| Compound | Symmetry | Case | Functional | Remark | Result |
|---|---|---|---|---|---|
| C15b LaMgNi4 | - | - | r2SCAN | metallic, and in good metals electrons carry most of the heat | electronic heat conductivity λe at room temperature by the Wiedemann–Franz–Lorenz law 34 W/m-K; ratio of bulk to shear moduli (K/G) 2.46; longitudinal wave velocity 4.94 km/s; transverse wave speed cT 2.54 km/s; average elastic wave velocity vm 2.84 km/s; Debye characteristic temperature 345 K; κL,min 0.93 W/m-K |
| Ni3N | P6322 | - | r2SCAN | metallic, and in good metals electrons carry most of the heat | electronic heat conductivity λe at room temperature by the Wiedemann–Franz–Lorenz law 26 W/m-K; ratio of bulk to shear moduli (K/G) 2.80; longitudinal wave velocity 6.32 km/s; transverse wave speed cT 3.11 km/s; average elastic wave velocity vm 3.49 km/s; Debye characteristic temperature 489 K; κL,min 1.5 W/m-K |
| Ba2ZrNbO6 | Fm-3m | - | r2SCAN | metallic, and in good metals electrons carry most of the heat | electronic heat conductivity λe at room temperature by the Wiedemann–Franz–Lorenz law 43 W/m-K; ratio of bulk to shear moduli (K/G) 1.81; longitudinal wave velocity 6.84 km/s; transverse wave speed cT 3.86 km/s; average elastic wave velocity vm 4.29 km/s; Debye characteristic temperature 526 K; κL,min 1.4 W/m-K |
| Ir3Si | I4/mcm | - | r2SCAN | metallic, and in good metals electrons carry most of the heat | electronic heat conductivity λe at room temperature by the Wiedemann–Franz–Lorenz law 9.3 W/m-K; longitudinal wave velocity 5.14 km/s; transverse wave speed cT 2.59 km/s; average elastic wave velocity vm 2.90 km/s; Debye characteristic temperature 361 K; κL,min 1.0 W/m-K |
| Ni3Cu | R-3m | - | r2SCAN | metallic, and in good metals electrons carry most of the heat | carrier thermal conductivity LσT at room temperature calculated with PBEsol 320 W/m-K; ratio of bulk to shear moduli (K/G) 2.22; longitudinal wave velocity 5.93 km/s; transverse wave speed cT 3.15 km/s; average elastic wave velocity vm 3.52 km/s; Debye characteristic temperature 475 K; κL,min 1.4 W/m-K |
| W3Mo | P2/m | - | r2SCAN | metallic, and in good metals electrons carry most of the heat | electronic heat conductivity λe at room temperature by the Wiedemann–Franz–Lorenz law 140 W/m-K; ratio of bulk to shear moduli (K/G) 2.03; longitudinal wave velocity 5.50 km/s; transverse wave speed cT 3.00 km/s; average elastic wave velocity vm 3.34 km/s; Debye characteristic temperature 396 K; κL,min 1.0 W/m-K |
| eta-Ti3N2 | - | - | r2SCAN | metallic, and in good metals electrons carry most of the heat | electronic heat conductivity λe at room temperature by the Wiedemann–Franz–Lorenz law 18 W/m-K; ratio of bulk to shear moduli (K/G) 1.62; longitudinal wave velocity 8.84 km/s; transverse wave speed cT 5.14 km/s; average elastic wave velocity vm 5.70 km/s; Debye characteristic temperature 760 K; κL,min 2.1 W/m-K |
| Y2Pt3Si | R-3m | - | r2SCAN | metallic, and in good metals electrons carry most of the heat | electronic heat conductivity λe at room temperature by the Wiedemann–Franz–Lorenz law 41 W/m-K; ratio of bulk to shear moduli (K/G) 2.12; longitudinal wave velocity 4.71 km/s; transverse wave speed cT 2.53 km/s; average elastic wave velocity vm 2.83 km/s; Debye characteristic temperature 321 K; κL,min 0.79 W/m-K |
| Fe6Si | R-3m | - | r2SCAN | metallic, and in good metals electrons carry most of the heat | carrier thermal conductivity LσT at room temperature calculated with PBEsol 28 W/m-K; ratio of bulk to shear moduli (K/G) 2.67; longitudinal wave velocity 5.73 km/s; transverse wave speed cT 2.87 km/s; average elastic wave velocity vm 3.21 km/s; Debye characteristic temperature 424 K; κL,min 1.3 W/m-K |
| Ge3Te4 | R-3m | - | Boltzmann equation in r2SCAN+D4 | without scattering by electrons; metallic, and in good metals electrons carry most of the heat; the lattice part leaves out scattering by electrons, so may be too high | κe at room temperature (Wiedemann–Franz, r2SCAN) 10.00 W/m-K; average lattice thermal conductivity at room temperature from the Boltzmann transport equation with r2SCAN 1.69 W/m-K; r2SCAN BTE phonon thermal conductivity κph in the direction of poorest heat conduction at room temperature 0.49 W/m-K; lattice thermal conductivity anisotropy κ_max/κ_min at room temperature (dispersion-corrected r2SCAN) 4.68 |
| CaNi2B2 | C2/c | - | r2SCAN | metallic, and in good metals electrons carry most of the heat | electronic heat conductivity λe at room temperature by the Wiedemann–Franz–Lorenz law 24 W/m-K; ratio of bulk to shear moduli (K/G) 2.03; longitudinal wave velocity 6.94 km/s; transverse wave speed cT 3.78 km/s; average elastic wave velocity vm 4.22 km/s; Debye characteristic temperature 547 K; κL,min 1.5 W/m-K |
| Ti2VGe6 | C222 | - | r2SCAN | metallic, and in good metals electrons carry most of the heat | electronic heat conductivity λe at room temperature by the Wiedemann–Franz–Lorenz law 32 W/m-K; ratio of bulk to shear moduli (K/G) 1.25; longitudinal wave velocity 6.23 km/s; transverse wave speed cT 3.88 km/s; average elastic wave velocity vm 4.27 km/s; Debye characteristic temperature 512 K; κL,min 1.3 W/m-K |
| Pt2Sn3 | P6_3/mmc | - | r2SCAN | metallic, and in good metals electrons carry most of the heat | electronic heat conductivity λe at room temperature by the Wiedemann–Franz–Lorenz law 49 W/m-K; ratio of bulk to shear moduli (K/G) 3.38; longitudinal wave velocity 3.81 km/s; transverse wave speed cT 1.75 km/s; average elastic wave velocity vm 1.98 km/s; Debye characteristic temperature 211 K; κL,min 0.52 W/m-K |
| Ca4ZnGa3 | Pmm2 | - | r2SCAN | metallic, and in good metals electrons carry most of the heat | electronic heat conductivity λe at room temperature by the Wiedemann–Franz–Lorenz law 14 W/m-K; ratio of bulk to shear moduli (K/G) 1.58; longitudinal wave velocity 4.36 km/s; transverse wave speed cT 2.56 km/s; average elastic wave velocity vm 2.84 km/s; Debye characteristic temperature 286 K; κL,min 0.60 W/m-K |
| V4ZnC2S | P-6m2 | - | r2SCAN | metallic, and in good metals electrons carry most of the heat | electronic heat conductivity λe at room temperature by the Wiedemann–Franz–Lorenz law 14 W/m-K; ratio of bulk to shear moduli (K/G) 1.50; longitudinal wave velocity 7.62 km/s; transverse wave speed cT 4.53 km/s; average elastic wave velocity vm 5.01 km/s; Debye characteristic temperature 661 K; κL,min 1.8 W/m-K |
| Mg6Rh2Pd | P-3m1 | - | r2SCAN | metallic, and in good metals electrons carry most of the heat | electronic heat conductivity λe at room temperature by the Wiedemann–Franz–Lorenz law 110 W/m-K; ratio of bulk to shear moduli (K/G) 1.97; longitudinal wave velocity 5.23 km/s; transverse wave speed cT 2.88 km/s; average elastic wave velocity vm 3.21 km/s; Debye characteristic temperature 374 K; κL,min 0.94 W/m-K |
| Sr2Pd2In | C2/c | - | r2SCAN | metallic, and in good metals electrons carry most of the heat | electronic heat conductivity λe at room temperature by the Wiedemann–Franz–Lorenz law 27 W/m-K; ratio of bulk to shear moduli (K/G) 2.33; longitudinal wave velocity 3.64 km/s; transverse wave speed cT 1.90 km/s; average elastic wave velocity vm 2.13 km/s; Debye characteristic temperature 215 K; κL,min 0.48 W/m-K |
| Sc2MgB6 | P6/mmm | - | r2SCAN | metallic, and in good metals electrons carry most of the heat | electronic heat conductivity λe at room temperature by the Wiedemann–Franz–Lorenz law 53 W/m-K; ratio of bulk to shear moduli (K/G) 0.99; longitudinal wave velocity 11.3 km/s; transverse wave speed cT 7.41 km/s; average elastic wave velocity vm 8.11 km/s; Debye characteristic temperature 1125 K; κL,min 3.2 W/m-K |
| Y4PSe2S | P2/m | - | r2SCAN | metallic, and in good metals electrons carry most of the heat | electronic heat conductivity λe at room temperature by the Wiedemann–Franz–Lorenz law 26 W/m-K; ratio of bulk to shear moduli (K/G) 1.61; longitudinal wave velocity 5.50 km/s; transverse wave speed cT 3.20 km/s; average elastic wave velocity vm 3.55 km/s; Debye characteristic temperature 372 K; κL,min 0.82 W/m-K |
| MoPd2Au | P4/mmm | - | r2SCAN | metallic, and in good metals electrons carry most of the heat | electronic thermal conductivity at room temperature from the Wiedemann–Franz law (PBEsol+SOC) 76 W/m-K; ratio of bulk to shear moduli (K/G) 2.81; longitudinal wave velocity 4.64 km/s; transverse wave speed cT 2.28 km/s; average elastic wave velocity vm 2.56 km/s; Debye characteristic temperature 305 K; κL,min 0.82 W/m-K |
| η2-CuAl | C2/m | temp. 300 K | r2SCAN | metallic, and in good metals electrons carry most of the heat; the lattice part leaves out scattering by electrons, so may be too high | electronic heat conductivity λe at room temperature by the Wiedemann–Franz–Lorenz law 150 W/m-K; lattice thermal conductivity along the a axis 4.4 W/m-K; lattice thermal conductivity κl in the b direction 5.7 W/m-K; κL along c 4.4 W/m-K |
| Nb3C2 | R-3c | - | r2SCAN | metallic, and in good metals electrons carry most of the heat | electronic heat conductivity λe at room temperature by the Wiedemann–Franz–Lorenz law 13 W/m-K; ratio of bulk to shear moduli (K/G) 2.03; longitudinal wave velocity 7.56 km/s; transverse wave speed cT 4.13 km/s; average elastic wave velocity vm 4.60 km/s; Debye characteristic temperature 583 K; κL,min 1.6 W/m-K |
| CaYCuGa | F-43m | - | r2SCAN | metallic, and in good metals electrons carry most of the heat | carrier thermal conductivity LσT at room temperature calculated with PBEsol 17 W/m-K; ratio of bulk to shear moduli (K/G) 2.02; longitudinal wave velocity 4.46 km/s; transverse wave speed cT 2.44 km/s; average elastic wave velocity vm 2.72 km/s; Debye characteristic temperature 287 K; κL,min 0.66 W/m-K |
| Y4As3S | I4/mmm | - | r2SCAN | metallic, and in good metals electrons carry most of the heat | electronic heat conductivity λe at room temperature by the Wiedemann–Franz–Lorenz law 40 W/m-K; ratio of bulk to shear moduli (K/G) 1.43; longitudinal wave velocity 5.58 km/s; transverse wave speed cT 3.35 km/s; average elastic wave velocity vm 3.71 km/s; Debye characteristic temperature 384 K; κL,min 0.83 W/m-K |
| V6Al2C | Immm | - | r2SCAN | metallic, and in good metals electrons carry most of the heat | carrier thermal conductivity LσT at room temperature calculated with PBEsol 13 W/m-K; ratio of bulk to shear moduli (K/G) 1.82; longitudinal wave velocity 7.38 km/s; transverse wave speed cT 4.15 km/s; average elastic wave velocity vm 4.62 km/s; Debye characteristic temperature 586 K; κL,min 1.6 W/m-K |
| Ti2Si | P-62m | - | r2SCAN | metallic, and in good metals electrons carry most of the heat | electronic heat conductivity λe at room temperature by the Wiedemann–Franz–Lorenz law 26 W/m-K; ratio of bulk to shear moduli (K/G) 1.66; longitudinal wave velocity 7.79 km/s; transverse wave speed cT 4.50 km/s; average elastic wave velocity vm 5.00 km/s; Debye characteristic temperature 595 K; κL,min 1.5 W/m-K |